Calculated properties

MgAg$_2$MoSe$_4$ (I-4) was studied in r2SCAN+D3(BJ) (remark: not the ground state), where its E$_{form}$ equals -0.44 eV atom⁻¹.